Mg2 O6 Sn1 V1 (P1)
functional: r2SCAN+U
density ρ: 4.89 g/cc
decomposition energy (negative if stable): 42 meV atom⁻¹

Fe3 O6 Ti1 (P1)
functional: r2SCAN+U
density ρ: 4.99 g/cc
decomposition energy (negative if stable): 20 meV atom⁻¹

Ir1 Ni1 O6 Sm2 (P2_1/c)
functional: HSE
density ρ: 9.13 g/cc
decomposition energy (negative if stable): -1 meV atom⁻¹

Cu1 K1 Te3 Zr1 (Cmcm)
functional: r2SCAN+rVV10
density ρ: 5.53 g/cc
decomposition energy (negative if stable): -31 meV atom⁻¹
cohesive energy: 4.04 eV/atom
electronic density of states at the Fermi level N(E_F): 0.05 per eV per atom